DFT results

Ag6AuSb [P4/mmm, no. 123] by r2SCAN -> absorption cross section per unit volume of a small sphere in water from 400 to 700 nm 23 μm²/μm³, absorption cross section per unit volume of a small sphere in water from 700 to 1350 nm 2.9 μm²/μm³
LiMoO2 [R-3m, no. 166] by r2SCAN+U -> magnetization 0.00 T, energy by which FM order is favored over the best competing order -228 meV per magnetic atom
KLiYF5 [P21/c, no. 14] by HSE06 -> clamped-ion dielectric permittivity ε(∞) 2.08, refractive index 1.44, birefringence δ 0.013, sub-gap reflectivity R 0.033, αe 6.83 Å³ per formula unit
MgRuO4 [P2/c, no. 13], T/K = 600 by r2SCAN -> a-axis lattice thermal conductivity of a single 100 nm grain 2.7 W/mK, intragrain lattice thermal conductivity along b for a grain size of 100 nm 2.3 W/mK, lattice thermal conductivity κL of an individual 100 nm crystallite along the c axis 5.4 W/mK
ZrAuZn [P-62m] by r2SCAN -> ε2^inter(3 eV) 14, ε2^inter(5 eV) 9.3
CaNi2Fe(PO4)3 [Imma] by r2SCAN+U -> density of states effective mass for electrons 19 m_e, NC (300 K) 2.1e+21 cm^-3, separation between the lowest conduction band and the next one of the same spin 0.00 eV, mh* 5.2 m_e, hole density-of-states effective mass 3.9 m_e, valence band effective density of states Nv at room temperature 2e+20 cm^-3
Gd8Lu4Al17Si3O45N3 [P1, no. 1] by r2SCAN+U ΔSCF, scaled to measurement -> estimated energy of the first Ce³⁺ 4f–5d absorption band 2.29 eV
CaY2Pd9 [P4/mmm, no. 123] by r2SCAN -> N(EF) 0.53 per eV per atom